Q: What does r2SCAN meta-GGA give for Hf3La on amorphous Al2O3 (remark: a learned potential made the glass)?
A: The Φ$_m$,vac (separated metal slab) is 2.745 eV and the work of adhesion W$_{ad}$ for rigid separation is 2.812 J m⁻².

Task: estimate the r2SCAN meta-GGA result for crystalline Cr$_3$Au in contact with ZrO$_2$ (remark: a learned potential made the glass).
Answer: Φ$_m$,vac (separated metal slab) 4.148 eV and work of adhesion W$_{ad}$ for rigid separation 2.695 J m⁻²

Q: What does r2SCAN meta-GGA give for crystalline Ta3Ni on amorphous ZrO2 with 4.5 O/nm² between them (remark: a learned potential made the glass)?
A: The Φ$_m$,vac (separated metal slab) is 4.857 eV and the work of adhesion W$_{ad}$ for rigid separation is 3.661 J m⁻².

Task: estimate the r2SCAN meta-GGA result for crystalline MoNbN$_2$ in contact with Al$_2$O$_3$ (remark: a learned potential made the glass).
Answer: Φ$_m$,vac (separated metal slab) 3.226 eV and work of adhesion W$_{ad}$ for rigid separation 1.737 J m⁻²

Q: What does r2SCAN meta-GGA give for crystalline Cr$_3$Ir in contact with HfO$_2$ (remark: a learned potential made the glass)?
A: The Φ$_m$,vac (separated metal slab) is 4.760 eV and the work of adhesion W$_{ad}$ for rigid separation is 2.616 J m⁻².

Task: estimate the r2SCAN meta-GGA result for Al$_3$Pb in contact with HfO$_2$ (remark: a learned potential made the glass).
Answer: Φ$_m$,vac (separated metal slab) 4.07 eV and work of adhesion W$_{ad}$ for rigid separation 1.59 J m⁻²

Task: estimate the r2SCAN meta-GGA result for crystalline Mo3ZrN4 on amorphous ZrO2 with 4.5 O/nm² between them (remark: a learned potential made the glass).
Answer: Φ$_m$,vac (separated metal slab) 5.795 eV

Task: estimate the r2SCAN meta-GGA result for IrTc in contact with Al$_2$O$_3$ (remark: a learned potential made the glass).
Answer: Φ$_m$,vac (separated metal slab) 4.609 eV and work of adhesion W$_{ad}$ for rigid separation 1.953 J m⁻²

Q: What does r2SCAN meta-GGA give for largely disordered Mg in contact with Al$_2$O$_3$, with 4.5 O/nm² at the interface (remark: a learned potential made the glass)?
A: The Φ$_m$,vac (separated metal slab) is 3.574 eV.

Q: What does r2SCAN meta-GGA give for crystalline Ti in contact with ZrO$_2$ (remark: a learned potential made the glass)?
A: The Φ$_m$,vac (separated metal slab) is 3.989 eV and the work of adhesion W$_{ad}$ for rigid separation is 5.092 J m⁻².

Task: estimate the r2SCAN meta-GGA result for crystalline Hf$_3$NbC$_4$ in contact with Al$_2$O$_3$, with 4.5 O/nm² at the interface (remark: a learned potential made the glass).
Answer: Φ$_m$,vac (separated metal slab) 4.814 eV

Task: estimate the r2SCAN meta-GGA result for AlSi in contact with HfSiO$_4$ (remark: a learned potential made the glass).
Answer: Φ$_m$,vac (separated metal slab) 4.210 eV and work of adhesion W$_{ad}$ for rigid separation 1.670 J m⁻²

Task: estimate the r2SCAN meta-GGA result for crystalline MoTaN$_2$ in contact with HfO$_2$ (remark: a learned potential made the glass).
Answer: Φ$_m$,vac (separated metal slab) 4.850 eV and work of adhesion W$_{ad}$ for rigid separation 1.692 J m⁻²

Task: estimate the r2SCAN meta-GGA result for crystalline Mo$_3$TiC$_4$ in contact with ZrO$_2$, with 7 O/nm² at the interface (remark: a learned potential made the glass).
Answer: Φ$_m$,vac (separated metal slab) 5.833 eV

Q: What does r2SCAN meta-GGA give for Mo$_3$Ru in contact with HfO$_2$ (remark: a learned potential made the glass)?
A: The Φ$_m$,vac (separated metal slab) is 4.102 eV and the work of adhesion W$_{ad}$ for rigid separation is 2.635 J m⁻².

Q: What does r2SCAN meta-GGA give for AuBe in contact with ZrO$_2$ (remark: a learned potential made the glass)?
A: The Φ$_m$,vac (separated metal slab) is 4.13 eV and the work of adhesion W$_{ad}$ for rigid separation is 2.71 J m⁻².